First-principles data

## tetragonal CuZn2AlSe4 (I-42m, No. 121), zinc vacancy (VZn)
r2SCAN with HSE06 band edges results
remark: further charges may be stable
number of unpaired spins in charge state -1: 1
number of unpaired spins in charge state -2: 0.00

## 2H-tungsten diselenide, rhenium-on-tungsten substitution (ReW)
r2SCAN+rVV10 with HSE06 band edges results
number of unpaired spins in charge state +1: 0.00
number of unpaired spins in charge state 0: 1
number of unpaired spins in charge state -1: 0.00

## K2UO4 (I4/mmm), F on O's site, site 4e at 0 0 0.15
r2SCAN with HSE06 band edges results
number of unpaired spins in charge state +1: 0.00
number of unpaired spins in charge state 0: 1

## monoclinic iodosyl sulfate (SI2O6) (C2/c, No. 15), copper at an interstitial site (Cu(i))
r2SCAN+rVV10 with HSE06 band edges results
remark: further charges may be stable
number of unpaired spins in charge state +2: 1
number of unpaired spins in charge state +1: 0.00

## cubic Na2PtH6 (Fm-3m, No. 225), antisite platinum on the sodium sublattice (PtNa)
r2SCAN with HSE06 band edges results
number of unpaired spins in charge state +4: 1
number of unpaired spins in charge state +3: 0.00
number of unpaired spins in charge state +2: 1
number of unpaired spins in charge state +1: 0.00
number of unpaired spins in charge state 0: 1
number of unpaired spins in charge state -1: 0.00

## WMo3Se8 (P-6m2), Mo vacancy, site 2h at 1/3 2/3 0.25
r2SCAN+rVV10 with HSE06 band edges results
number of unpaired spins in charge state 0: 2
number of unpaired spins in charge state -1: 3
number of unpaired spins in charge state -2: 0.00
number of unpaired spins in charge state -4: 0.00

## tetragonal Ag2MgSnS4 (P-42m, No. 111), vanadium-on-tin substitution
r2SCAN with HSE06 band edges results
number of unpaired spins in charge state +1: 0.00
number of unpaired spins in charge state 0: 1
number of unpaired spins in charge state -1: 2

## orthorhombic Sr2LaGaO5 (Fmmm, No. 69), antisite lanthanum on the strontium sublattice (LaSr), site 8g at 0.17 0 0
r2SCAN with HSE06 band edges results
remark: further charges may be stable
number of unpaired spins in charge state +1: 0.00
number of unpaired spins in charge state 0: 1

## tetragonal tricalcium aluminate (Ca3Al2O6) (I4/mmm, No. 139), antisite calcium on the aluminum sublattice (CaAl)
r2SCAN with HSE06 band edges results
remark: further charges may be stable
number of unpaired spins in charge state 0: 1
number of unpaired spins in charge state -1: 0.00

## tetragonal yttrium phosphate, oxygen vacancy (VO)
r2SCAN with HSE06 band edges results
remark: further charges may be stable
number of unpaired spins in charge state +2: 0.00
number of unpaired spins in charge state 0: 0.00
number of unpaired spins in charge state -1: 1

## trigonal MgGeTeO6 (P-31c, No. 163), fluorine-on-oxygen substitution (FO)
r2SCAN with HSE06 band edges results
number of unpaired spins in charge state +1: 0.00
number of unpaired spins in charge state 0: 1
number of unpaired spins in charge state -1: 0.00

## triclinic SrWON2 (P1, No. 1), cerium-on-strontium substitution (CeSr), site 1a at 0.74 0.77 0.75
r2SCAN with HSE06 band edges results
remark: further charges may be stable
number of unpaired spins in charge state +2: 0.00
number of unpaired spins in charge state +1: 1